{"compound": "Sn2Ag2SiGeSe8", "space_group": "C2", "system": "under biaxial strain of -1% in the (010) plane", "method": "r2SCAN meta-GGA", "largest Ge–ligand distance in the first coordination shell [angstrom]": 2.374, "ε⊥ (normal to the (010) plane) [%]": 1.419}